DFT results

r2SCAN+U gives CeHfF7 (P21, No. 4) an occupation n_5d per Ce atom of 0.9, a cerium 5d band centre (filled states only, valence band top at zero) of -6.38 eV, an occupation n_4f per Ce atom of 1.1, a cerium 4f band centre (filled states only, valence band top at zero) of -0.27 eV, an occupation n_5d per Hf atom of 1.4 and a hafnium 5d band centre (filled states only, valence band top at zero) of -6.87 eV.
r2SCAN predicts that BaIrAs2 (Cmcm, No. 63) has an occupation n_5p per Ba atom of 6.0, an E_F-referenced center of mass of the occupied Ba 5p partial DOS of -13.25 eV, an occupation n_5d per Ir atom of 8.1, an E_F-referenced center of mass of the occupied Ir 5d partial DOS of -2.97 eV, an occupation n_4s per As atom of 1.7 and an E_F-referenced center of mass of the occupied As 4s partial DOS of -11.23 eV.